With r2SCAN+rVV10, we obtain for C₁₆H₁₂BrNO₃ (P2₁, no. 4) an occupation n_2p per C atom of 2.7, a VBM-referenced center of mass of the occupied C 2p partial DOS of -4.56 eV, an occupation n_1s per H atom of 0.7, a VBM-referenced center of mass of the occupied H 1s partial DOS of -5.52 eV, an occupation n_2p per O atom of 4.5 and a VBM-referenced center of mass of the occupied O 2p partial DOS of -3.59 eV. With r2SCAN+U, we obtain for BaCoPaO₅ (C2/c, no. 15) an occupation n_5p per Ba atom of 5.9, a VBM-referenced center of mass of the occupied Ba 5p partial DOS of -10.69 eV, an occupation n_3d per Co atom of 6.8, a VBM-referenced center of mass of the occupied Co 3d partial DOS of -4.41 eV, an occupation n_6d per Pa atom of 1.6 and a VBM-referenced center of mass of the occupied Pa 6d partial DOS of -3.21 eV. With DFT-r2SCAN, we obtain for YCu4In6 (I-42m) an occupation n_5p per In atom of 2.2 and an occupied In 5p band centre relative to EF of -3.51 eV. Calculations on LaMgSn (P4/nmm, no. 129) with DFT-r2SCAN yield an occupation n_5p per Sn atom of 3.6 and an occupied Sn 5p band centre relative to EF of -2.47 eV. With r2SCAN+U, we obtain for NaCeIn₂I₆ (R3, no. 146) an occupation n_5p per I atom of 5.3 and a VBM-referenced center of mass of the occupied I 5p partial DOS of -1.79 eV. Calculations on Li₅NpN₄ (Immm, no. 71) with DFT-r2SCAN yield an occupation n_6d per Np atom of 2.2, a VBM-referenced center of mass of the occupied Np 6d partial DOS of -3.22 eV, an occupation n_5f per Np atom of 3.8, a VBM-referenced center of mass of the occupied Np 5f partial DOS of -1.69 eV, an occupation n_2p per N atom of 4.1 and a VBM-referenced center of mass of the occupied N 2p partial DOS of -2.12 eV. With r2SCAN+rVV10, we obtain for K₅NaCl₆ (C2/m, no. 12) an occupation n_3p per K atom of 6.0, a VBM-referenced center of mass of the occupied K 3p partial DOS of -10.81 eV, an occupation n_3p per Cl atom of 5.8 and a VBM-referenced center of mass of the occupied Cl 3p partial DOS of -0.50 eV. Calculations on YbPdF6 (R-3) with DFT-r2SCAN yield an occupation n_5d per Yb atom of 0.9, a VBM-referenced center of mass of the occupied Yb 5d partial DOS of -4.45 eV, an occupation n_4f per Yb atom of 13.1, a VBM-referenced center of mass of the occupied Yb 4f partial DOS of -1.59 eV, an occupation n_4d per Pd atom of 7.9 and a VBM-referenced center of mass of the occupied Pd 4d partial DOS of -3.33 eV. Calculations on MgCuAu₃ (C2/c, no. 15) with DFT-r2SCAN yield an occupation n_3d per Cu atom of 9.8, an occupied Cu 3d band centre relative to EF of -2.54 eV, an occupation n_5d per Au atom of 9.8 and an occupied Au 5d band centre relative to EF of -4.81 eV. With DFT-r2SCAN, we obtain for Nb₂Ru₃Ge₂ (R3m, no. 160) an occupation n_4d per Nb atom of 4.0, a VBM-referenced center of mass of the occupied Nb 4d partial DOS of -2.94 eV, an occupation n_4d per Ru atom of 7.4, a VBM-referenced center of mass of the occupied Ru 4d partial DOS of -2.78 eV, an occupation n_4s per Ge atom of 1.3 and a VBM-referenced center of mass of the occupied Ge 4s partial DOS of -9.43 eV. With DFT-r2SCAN, we obtain for LaPt₂Cu₃ (Cmmm, no. 65) an occupation n_3d per Cu atom of 9.7 and an occupied Cu 3d band centre relative to EF of -3.09 eV. Calculations on Y₄Zr₃O₁₂ (P1̄, no. 2) with DFT-r2SCAN yield an occupation n_4d per Y atom of 1.2, a VBM-referenced center of mass of the occupied Y 4d partial DOS of -2.32 eV, an occupation n_4d per Zr atom of 1.7, a VBM-referenced center of mass of the occupied Zr 4d partial DOS of -2.76 eV, an occupation n_2p per O atom of 4.9 and a VBM-referenced center of mass of the occupied O 2p partial DOS of -1.72 eV. Calculations on La2Ru2Si (C2/c) with DFT-r2SCAN yield an occupation n_3p per Si atom of 2.6 and an occupied Si 3p band centre relative to EF of -3.26 eV. Calculations on ferrous chloride (FeCl₂) (C2/m, no. 12) with r2SCAN+U+rVV10 yield an occupation n_3d per Fe atom of 6.2, a VBM-referenced center of mass of the occupied Fe 3d partial DOS of -3.51 eV, an occupation n_3p per Cl atom of 5.6 and a VBM-referenced center of mass of the occupied Cl 3p partial DOS of -2.84 eV. With DFT-r2SCAN, we obtain for Y₂Rh₂Sn (C2/c, no. 15) an occupation n_4d per Y atom of 1.9, an occupied Y 4d band centre relative to EF of -2.37 eV, an occupation n_4d per Rh atom of 8.4, an occupied Rh 4d band centre relative to EF of -2.47 eV, an occupation n_5s per Sn atom of 1.3 and an occupied Sn 5s band centre relative to EF of -8.18 eV. With DFT-r2SCAN, we obtain for CuAu₃In (Pmmn, no. 59) an occupation n_5p per In atom of 2.2 and an occupied In 5p band centre relative to EF of -3.82 eV. With DFT-r2SCAN, we obtain for EuCd (Pm3̄m, no. 221) an occupation n_5d per Eu atom of 2.0, an occupied Eu 5d band centre relative to EF of -1.64 eV, an occupation n_4f per Eu atom of 6.9, an occupied Eu 4f band centre relative to EF of -0.43 eV, an occupation n_4d per Cd atom of 9.9 and an occupied Cd 4d band centre relative to EF of -8.92 eV. With r2SCAN+U, we obtain for double perovskite Sr₂CrSbO₆ (I4/m, no. 87) an occupation n_2p per O atom of 5.2 and a VBM-referenced center of mass of the occupied O 2p partial DOS of -2.81 eV. Calculations on LaMgRh (Pnma, no. 62) with DFT-r2SCAN yield an occupation n_5d per La atom of 2.4, an occupied La 5d band centre relative to EF of -2.18 eV, an occupation n_4f per La atom of 0.2, an occupied La 4f band centre relative to EF of -1.75 eV, an occupation n_4d per Rh atom of 8.6 and an occupied Rh 4d band centre relative to EF of -2.27 eV. With DFT-r2SCAN, we obtain for Nd₃CuGeS₇ (P6₃, no. 173) an occupation n_5d per Nd atom of 1.8, an occupation n_3d per Cu atom of 9.7, a VBM-referenced center of mass of the occupied Cu 3d partial DOS of -1.64 eV, an occupation n_4s per Ge atom of 1.2, a VBM-referenced center of mass of the occupied Ge 4s partial DOS of -10.33 eV and an occupation n_4p per Ge atom of 2.2. Calculations on PbEu₂I₆ (R3̄m, no. 166) with r2SCAN+rVV10 yield an occupation n_5p per I atom of 5.3 and a VBM-referenced center of mass of the occupied I 5p partial DOS of -3.75 eV. Calculations on NaScPuBr6 (P-31c) with r2SCAN+U yield an occupation n_3d per Sc atom of 1.6, an occupation n_6d per Pu atom of 1.5, an occupation n_5f per Pu atom of 5.7, a VBM-referenced center of mass of the occupied Pu 5f partial DOS of -0.95 eV, an occupation n_4p per Br atom of 5.4 and a VBM-referenced center of mass of the occupied Br 4p partial DOS of -4.58 eV. With r2SCAN+rVV10, we obtain for Sr₆BiSb₂P (P2₁/c, no. 14) an occupation n_5p per Sb atom of 4.9, a VBM-referenced center of mass of the occupied Sb 5p partial DOS of -0.98 eV, an occupation n_3p per P atom of 5.0 and a VBM-referenced center of mass of the occupied P 3p partial DOS of -1.30 eV. Calculations on NiPuF6 (R-3) with r2SCAN+U yield an occupation n_3d per Ni atom of 8.1, a VBM-referenced center of mass of the occupied Ni 3d partial DOS of -1.69 eV, an occupation n_6d per Pu atom of 1.1, a VBM-referenced center of mass of the occupied Pu 6d partial DOS of -3.77 eV, an occupation n_5f per Pu atom of 4.6 and a VBM-referenced center of mass of the occupied Pu 5f partial DOS of -1.13 eV.